sodium silver hafnium telluride Na2Ag2HfTe4 [C2/m] by r2SCAN+rVV10 -> reflectance (450 nm) 30 %, reflectance (550 nm) 38 %, reflectance (633 nm) 38 %, reflectance (650 nm) 38 %
MgHgO2 [R-3m] by HSE06+BSE -> binding energy of the lowest direct exciton 0.694 eV, refractive index at 589 nm with excitons 2.398
GaBaIO6 [P312] by HSE06 -> calculated band gap 4.45 eV
calcium indium oxide CaIn5O8 [F-43m] by r2SCAN -> permittivity at 633 nm (ε1) 0.96, permittivity at 633 nm (ε2) 1.2
CaLuF5 [C2/c] by r2SCAN -> energy above hull 29 meV/atom, cohesive energy 5.84 eV/atom, density 6.01 g/cm³
ZnSnAsP [Cc] by r2SCAN -> nearest neighbours (Zn–P) 2.37 Å, nearest neighbours (Zn–As) 2.47 Å, nearest neighbours (Sn–P) 2.53 Å
hexagonal barium titanium selenide by HSE06 (remark: doubtful: it includes the strain energy of another functional's geometry) -> energy of formation -1.69 eV/atom
niobium sulfide Nb3S4 [P63/m], silver-for-niobium substitution, 1 in 12 by r2SCAN+rVV10 -> substitution energy 3.19 eV